Calculated properties

Calculations on Ge3 Pb1 Si3 Sn1 (Pm) (-0.8% biaxial strain parallel to (001)) with DFT (PBEsol) yield a lowest zone-center optical phonon frequency (negative if imaginary) of 33.97 cm-1.

With DFT (r2SCAN), we obtain for Ti6CoTe2 (P-62m) a bulk modulus B_0 of 130 GPa.